Simulation summary

Within r2SCAN, harmonic, at constant volume, CoAlO₃ (#161) is found to have a harmonic vibrational heat capacity at 298 K calculated with r2SCAN of 79.5 J/(mol K).
CoSn with 4 of 12 Co atoms replaced by Pt and 2 of 12 Sn atoms by Pb was studied in r2SCAN meta-GGA (remark: it fails the test of stability), where its relative volume change upon formation from the pure elements equals -9.76 %, its ΔHf equals -0.1082 eV/atom and its E(compound) − E(competing phases) equals 0.1549 eV/atom.
Within r2SCAN meta-GGA, CeNi₂As₂ (#139) is found to have an energy above the convex hull of 38 meV/atom, an atomisation energy per atom of 4.67 eV atom⁻¹, an electronic density of states at the Fermi level N(EF) of 0.39 per eV per atom, a γ_band of 4.55 mJ/(mol K²) and a density ρ of 8.09 g/cm³.
AgBi2SbO6 (Pbcn) was studied in PET-MAD, harmonic, on a structure that the potential relaxed and DFT didn't, where its first phononic band gap edge ratio from a machine-learned interatomic potential (upper/lower, 1 when there is no gap) equals 1, its ZPE (MLIP) equals 54.5 meV/atom and its vibrational contribution to the entropy at T = 298 K (ML potential) equals 270 J/(mol K).
Within r2SCAN meta-GGA, Ni₈CuB₂ (#12) is found to have an energy above the convex hull of 107 meV/atom, an atomisation energy per atom of 4.93 eV atom⁻¹, an electronic density of states at the Fermi level N(EF) of 0.94 per eV per atom, a γ_band of 24.4 mJ/(mol K²) and a density ρ of 8.51 g/cm³.
Within PBEsol+DMFT, the (0 0 1) facet of CaNi₄Si₆ (#121) (12.6 Å film) is found to have an electronic specific heat coefficient of 11.07 mJ/(mol K²).
NiPS (#14) was studied in PBEsol+DMFT, where its electronic specific heat coefficient equals 5.181 mJ/(mol K²).
Ni₂AgGa (#139) was studied in PBEsol+DMFT, where its electronic specific heat coefficient equals 4.472 mJ/(mol K²).
Within PBEsol+DMFT, the (001) surface of HfNbSn (I4/mmm) (7.6 Å film) is found to have an electronic specific heat coefficient of 4.872 mJ/(mol K²).
Within r2SCAN meta-GGA, Rh₇In₃ (#12) is found to have an energy above the convex hull of 92 meV/atom, an atomisation energy per atom of 4.75 eV atom⁻¹, an electronic density of states at the Fermi level N(EF) of 0.98 per eV per atom, a γ_band of 23.2 mJ/(mol K²) and a density ρ of 11.46 g/cm³.
Cr4Fe (I4/m) was studied in PBEsol+DMFT, where its electronic specific heat coefficient equals 31.425 mJ/(mol K²).
Within PBEsol+DMFT, TiTa₂C₂ (#71) is found to have an electronic specific heat coefficient of 5.315 mJ/(mol K²).
HfTi₅C₆ (#12) was studied in r2SCAN+DMFT at 600 K with a fixed double counting, where its proportion of states on the magnetic ions at the poorer edge of the DMFT band gap, defined as 0 if the gap is absent or set by a broad band equals 0.00 % and its electronic heat capacity coefficient by DMFT equals 4 mJ/(mol K²).
Within PBEsol+DMFT, W₂CoPt (#47) (on the lattice of W2IrPt) is found to have an electronic specific heat coefficient of 16.400 mJ/(mol K²).
Nb₂AuAl (#139) was studied in PBEsol+DMFT, where its electronic specific heat coefficient equals 7.968 mJ/(mol K²).
Within PBEsol+DMFT, Co₆RhNi (#25) is found to have an electronic specific heat coefficient of 114.40 mJ/(mol K²).